First-principles data

Compound; Space group; Theory; Result
Bi₂O₆Te; Cmce; r²SCAN; "number of electrons in occupied 6s states per Bi atom 1.8; bismuth 6s band centre (filled states only, valence band top at zero) -7.88 eV; number of electrons in occupied 6p states per Bi atom 1.3; bismuth 6p band centre (filled states only, valence band top at zero) -3.42 eV; number of electrons in occupied 5s states per Te atom 0.7; tellurium 5s band centre (filled states only, valence band top at zero) -9.91 eV"
Bi₂Ca₂Sr; P3̄m1; r2SCAN+rVV10; "number of electrons in occupied 6s states per Bi atom 1.8; bismuth 6s band centre (filled states only, valence band top at zero) -9.74 eV; number of electrons in occupied 6p states per Bi atom 5.0; bismuth 6p band centre (filled states only, valence band top at zero) -1.15 eV"
Cu₅HfPd₆; Cmmm; r²SCAN; "number of electrons in occupied 5d states per Hf atom 2.8; occupied Hf 5d band center relative to the Fermi level -3.55 eV; number of electrons in occupied 4d states per Pd atom 9.4; occupied Pd 4d band center relative to the Fermi level -3.13 eV; number of electrons in occupied 3d states per Cu atom 9.8; occupied Cu 3d band center relative to the Fermi level -2.37 eV"
F₆MgMn₄O₄; P1; r2SCAN+U; "number of electrons in occupied 3d states per Mn atom 4.9; manganese 3d band centre (filled states only, valence band top at zero) -3.13 eV; number of electrons in occupied 2p states per O atom 5.1; oxygen 2p band centre (filled states only, valence band top at zero) -3.01 eV; number of electrons in occupied 2p states per F atom 5.7; fluorine 2p band centre (filled states only, valence band top at zero) -3.85 eV"
AlB₄Lu; Cmmm; r²SCAN; "number of electrons in occupied 5d states per Lu atom 2.2; occupied Lu 5d band center relative to the Fermi level -4.72 eV; number of electrons in occupied 4f states per Lu atom 14; occupied Lu 4f band center relative to the Fermi level -4.96 eV; number of electrons in occupied 3p states per Al atom 1.5; occupied Al 3p band center relative to the Fermi level -7.21 eV"
Ir₂SnU₂; P4/mbm; r²SCAN; "number of electrons in occupied 6d states per U atom 2.8; occupied U 6d band center relative to the Fermi level -3.33 eV; number of electrons in occupied 5f states per U atom 2.9; occupied U 5f band center relative to the Fermi level -0.99 eV; number of electrons in occupied 5d states per Ir atom 7.8; occupied Ir 5d band center relative to the Fermi level -3.16 eV"
Ca₄Co₇FeO₂₄Sr₄; Cm; r2SCAN+U; "number of electrons in occupied 3d states per Co atom 6.8; occupied Co 3d band center relative to the Fermi level -5.10 eV; number of electrons in occupied 3d states per Fe atom 5.6; occupied Fe 3d band center relative to the Fermi level -5.81 eV; number of electrons in occupied 2p states per O atom 5.1; occupied O 2p band center relative to the Fermi level -2.66 eV"
MnSb4O12; P1; r2SCAN+U; "number of electrons in occupied 3d states per Mn atom 4.8; manganese 3d band centre (filled states only, valence band top at zero) -4.39 eV; number of electrons in occupied 5s states per Sb atom 0.7; antimony 5s band centre (filled states only, valence band top at zero) -8.47 eV; number of electrons in occupied 5p states per Sb atom 1.1; antimony 5p band centre (filled states only, valence band top at zero) -5.11 eV"
AgBa₂Sb; Amm2; r2SCAN+rVV10; "number of electrons in occupied 5p states per Sb atom 4.9; occupied Sb 5p band center relative to the Fermi level -1.54 eV"
HgO₈PuS₂; C2/m; r2SCAN+rVV10; "number of electrons in occupied 3p states per S atom 1.2; occupied S 3p band center relative to the Fermi level -7.72 eV; number of electrons in occupied 2p states per O atom 4.8; occupied O 2p band center relative to the Fermi level -4.49 eV"
LiIr(SO4)2; C2/m; r²SCAN; "number of electrons in occupied 5d states per Ir atom 7.1; iridium 5d band centre (filled states only, valence band top at zero) -2.12 eV; number of electrons in occupied 3p states per S atom 1.2; sulfur 3p band centre (filled states only, valence band top at zero) -8.11 eV; number of electrons in occupied 2p states per O atom 4.9; oxygen 2p band centre (filled states only, valence band top at zero) -4.97 eV"
Ba2Zn3Ga4Al; P-4m2; r²SCAN; "number of electrons in occupied 4p states per Ga atom 2.9; occupied Ga 4p band center relative to the Fermi level -2.34 eV; number of electrons in occupied 3p states per Al atom 2.3; occupied Al 3p band center relative to the Fermi level -3.33 eV"
Cu₅InSr; I4̄m2; r²SCAN; "number of electrons in occupied 3d states per Cu atom 9.8; occupied Cu 3d band center relative to the Fermi level -2.94 eV; number of electrons in occupied 5s states per In atom 1.4; occupied In 5s band center relative to the Fermi level -6.30 eV; number of electrons in occupied 5p states per In atom 2.9; occupied In 5p band center relative to the Fermi level -3.25 eV"
GaMg₆Sn; Amm2; r²SCAN; "number of electrons in occupied 5p states per Sn atom 3.8; occupied Sn 5p band center relative to the Fermi level -3.04 eV"
CaIn₃La₂; P3̄m1; r²SCAN; "number of electrons in occupied 5p states per In atom 2.2; occupied In 5p band center relative to the Fermi level -1.55 eV"
Bi₂EuIO₄; P4/mmm; r²SCAN; "number of electrons in occupied 6p states per Bi atom 1.5; bismuth 6p band centre (filled states only, valence band top at zero) -3.66 eV; number of electrons in occupied 2p states per O atom 4.9; oxygen 2p band centre (filled states only, valence band top at zero) -2.59 eV; number of electrons in occupied 5p states per I atom 5.5; iodine 5p band centre (filled states only, valence band top at zero) -1.42 eV"
AgCe₅Sn₃; P6₃/mcm; r²SCAN; "number of electrons in occupied 5d states per Ce atom 2.1; occupied Ce 5d band center relative to the Fermi level -1.63 eV; number of electrons in occupied 4f states per Ce atom 1.1; occupied Ce 4f band center relative to the Fermi level -0.45 eV; number of electrons in occupied 4d states per Ag atom 9.8; occupied Ag 4d band center relative to the Fermi level -4.89 eV"
Al₂Ga₆Sc; P2₁/c; r²SCAN; "number of electrons in occupied 3d states per Sc atom 2.1; occupied Sc 3d band center relative to the Fermi level -2.21 eV; number of electrons in occupied 4s states per Ga atom 1.1; occupied Ga 4s band center relative to the Fermi level -6.08 eV; number of electrons in occupied 4p states per Ga atom 2.0; occupied Ga 4p band center relative to the Fermi level -3.73 eV"
CrGeNb; Pnma; r²SCAN; "number of electrons in occupied 4p states per Ge atom 3.1; occupied Ge 4p band center relative to the Fermi level -3.76 eV"
La4Sb3S; P2/c; r2SCAN+rVV10; "number of electrons in occupied 5d states per La atom 2.0; number of electrons in occupied 4f states per La atom 0.2; occupied La 4f band center relative to the Fermi level -1.92 eV; number of electrons in occupied 5s states per Sb atom 1.5; occupied Sb 5s band center relative to the Fermi level -9.06 eV; number of electrons in occupied 5p states per Sb atom 3.7"
AgInMg₃; Pm3̄m; r²SCAN; "number of electrons in occupied 4d states per Ag atom 9.9; occupied Ag 4d band center relative to the Fermi level -5.48 eV; number of electrons in occupied 5s states per In atom 1.7; occupied In 5s band center relative to the Fermi level -5.79 eV; number of electrons in occupied 5p states per In atom 3.6; occupied In 5p band center relative to the Fermi level -2.71 eV"
BeF₆KLu; P2₁/m; r²SCAN; "number of electrons in occupied 3p states per K atom 6.0; potassium 3p band centre (filled states only, valence band top at zero) -9.72 eV; number of electrons in occupied 5d states per Lu atom 1.0; lutetium 5d band centre (filled states only, valence band top at zero) -2.82 eV; number of electrons in occupied 4f states per Lu atom 14; lutetium 4f band centre (filled states only, valence band top at zero) -0.25 eV"
Cu₄In₃Sn; Pmm2; r²SCAN; "number of electrons in occupied 3d states per Cu atom 9.7; occupied Cu 3d band center relative to the Fermi level -3.37 eV; number of electrons in occupied 5s states per In atom 1.3; occupied In 5s band center relative to the Fermi level -5.23 eV; number of electrons in occupied 5p states per In atom 2.2; occupied In 5p band center relative to the Fermi level -3.65 eV"
AgIr₂La₂; Immm; r²SCAN; "number of electrons in occupied 5d states per La atom 2.2; occupied La 5d band center relative to the Fermi level -2.80 eV; number of electrons in occupied 4f states per La atom 0.2; occupied La 4f band center relative to the Fermi level -2.18 eV; number of electrons in occupied 5d states per Ir atom 8.1; occupied Ir 5d band center relative to the Fermi level -2.47 eV"